Calculated properties

Within hybrid DFT (HSE06), the point defect C_{O} in a-Zr2Al2O7 (remark: this method failed its lab check; a learned potential made the glass) is found to have a standard deviation over sites of the transition level above valence band (0/-2) of 0.47 eV, a standard deviation over sites of the transition level above valence band (+2/-1) of 0.28 eV and a standard deviation over sites of the transition level above valence band (+1/-2) of 0.32 eV.
Within hybrid DFT (HSE06), the point defect Ir_{Si} in a-Si4N2O5 (remark: this method failed its lab check in oxides; a learned potential made the glass; HSE06 spreads holes too much in silica) is found to have a standard deviation over sites of the transition level above valence band (+1/0) of 0.44 eV, a standard deviation over sites of the transition level above valence band (0/-1) of 0.37 eV and a standard deviation over sites of the transition level above valence band (-1/-2) of 0.59 eV.
Interstitial N in amorphous GeO2 was studied in hybrid DFT (HSE06) (remark: this method failed its lab check; a learned potential made the glass), where its standard deviation over sites of the transition level above valence band (+1/0) equals 0.26 eV and its standard deviation over sites of the transition level above valence band (0/-1) equals 0.36 eV.
Within hybrid DFT (HSE06), holes trapped by the film itself in a-InGaZnO4 (remark: this method failed its lab check; a learned potential made the glass) is found to have a standard deviation over sites of the transition level above valence band (+2/+1) of 0.34 eV, a standard deviation over sites of the transition level above valence band (+1/0) of 0.11 eV and a standard deviation over sites of the transition level above valence band (+2/0) of 0.18 eV.
Within hybrid DFT (HSE06), the point defect Y_{La} in a-LaAlO3 (remark: this method failed its lab check; a learned potential made the glass; the carrier often lies away from the defect) is found to have a standard deviation over sites of the transition level above valence band (+1/0) of 0.34 eV and a standard deviation over sites of the transition level above valence band (0/-1) of 0.11 eV.
Within hybrid DFT (HSE06), the point defect Hf_{Si} in a-HfSiO4 (remark: this method failed its lab check; a learned potential made the glass) is found to have a standard deviation over sites of the transition level above valence band (+1/0) of 0.20 eV.
The point defect Fe_{i} in a-SiN1.333 was studied in hybrid DFT (HSE06) (remark: this method failed its lab check in oxides; a learned potential made the glass; often metastable), where its standard deviation over sites of the transition level above valence band (+3/+2) equals 0.31 eV.
The point defect In_{Ti} in a-TiO2 was studied in hybrid DFT (HSE06) (remark: this method failed its lab check; a learned potential made the glass), where its standard deviation over sites of the transition level above valence band (0/-1) equals 0.06 eV.
The point defect Cu_{i} in a-Nb2O5 was studied in hybrid DFT (HSE06) (remark: this method failed its lab check; a learned potential made the glass), where its standard deviation over sites of the transition level above valence band (+3/+2) equals 0.20 eV and its standard deviation over sites of the transition level above valence band (+2/+1) equals 0.33 eV.
Within hybrid DFT (HSE06), the point defect O_{i} in a-La2O3 (remark: this method failed its lab check; a learned potential made the glass) is found to have a standard deviation over sites of the transition level above valence band (+1/0) of 0.21 eV, a standard deviation over sites of the transition level above valence band (0/-1) of 0.20 eV, a standard deviation over sites of the transition level above valence band (-1/-2) of 0.17 eV and a standard deviation over sites of the transition level above valence band (0/-2) of 0.06 eV.
Within hybrid DFT (HSE06), the point defect F_{i} in a-Al2MgO4 (remark: this method failed its lab check; a learned potential made the glass) is found to have a standard deviation over sites of the transition level above valence band (0/-1) of 0.24 eV.
Within hybrid DFT (HSE06), the point defect As_{W} in a-WO3 (remark: this method failed its lab check; a learned potential made the glass) is found to have a standard deviation over sites of the transition level above valence band (0/-1) of 0.14 eV, a standard deviation over sites of the transition level above valence band (-2/-3) of 0.96 eV and a standard deviation over sites of the transition level above valence band (-1/-3) of 0.49 eV.